First-principles data

MgVO₃ (Cmcm, no. 63) / r²SCAN+U / linear strain along a (%) per 1% increase in volume: 0.35 / percent change in lattice parameter b per 1% change in volume: 0.33 / axial strain εc (%) at a volume strain of 1%: 0.32
ordered Ge₀.₂₅Si₀.₇₅O₂ (P3₂21, no. 154) / r2SCAN / linear strain along a (%) per 1% increase in volume: 0.38 / axial strain εc (%) at a volume strain of 1%: 0.24